Calculated properties

- monolayer InSe on IrO2(110): r2SCAN+rVV10 unrelaxed work of separation 0.596 J/m², spacing 2.02 Å, work function of the contact 5.97 eV, change of vacuum level on adding the sheet -1.00 eV
- monolayer GaSe on Pd(100): r2SCAN+rVV10 unrelaxed work of separation 1.264 J/m², spacing 2.218 Å, work function of the contact 5.195 eV, change of vacuum level on adding the sheet -0.658 eV
- 1L-MoS2 contacted by Pd (110): r2SCAN+rVV10 unrelaxed work of separation 1.644 J/m², spacing 2.149 Å, work function of the contact 4.797 eV
- 1L-MoTe2 contacted by Nb (100): r2SCAN+rVV10 (remark: the sheet didn't stay whole) unrelaxed work of separation 1.951 J/m², spacing 2.527 Å, work function of the contact 3.652 eV, change of vacuum level on adding the sheet 0.627 eV
- 1L-MoSSe (S side down) contacted by W (111): r2SCAN+rVV10 (remark: the sheet didn't stay whole) unrelaxed work of separation 2.581 J/m², spacing 1.773 Å, work function of the contact 4.197 eV
- 1L-ZrS2 contacted by Zr (10-10): r2SCAN+rVV10 (remark: the sheet didn't stay whole) unrelaxed work of separation 3.36 J/m², spacing 1.46 Å, work function of the contact 3.94 eV, change of vacuum level on adding the sheet 1.34 eV
- monolayer Bi2Se3 on Hf(0001): r2SCAN+rVV10 (remark: the sheet didn't stay whole) unrelaxed work of separation 5.315 J/m², spacing 1.956 Å, work function of the contact 4.598 eV, change of vacuum level on adding the sheet 0.223 eV
- 1L-ZrS3 contacted by Ti (10-11): r2SCAN+rVV10 (remark: the sheet didn't stay whole) unrelaxed work of separation 6.76 J/m², spacing 1.45 Å, work function of the contact 4.07 eV, change of vacuum level on adding the sheet 0.640 eV